Computed values

SnF3 in R-3, no. 148 / DFT-r2SCAN / total magnetic moment per formula unit: 0.00 μB
Tc(SO4)2 in C2/c / r2SCAN+rVV10 / total magnetic moment per formula unit: 0.00 μB